First-principles data

SrMg2MnN4 [Pmn21] | r2SCAN + SOC | spin magnetisation: 0.11 T
rhombohedral YZr₃Co₈ [#160] | r2SCAN + SOC | spin magnetisation: 0.51 T
CoTi6N4 [Cmcm] | r2SCAN + SOC | spin magnetisation: 0.06 T
monoclinic Tl₃Bi₂CrSe₆ [#12] | r2SCAN + SOC | spin magnetisation: 0.11 T
CrNi2Rh3 [Cmmm] | r2SCAN + SOC | spin magnetisation: 0.08 T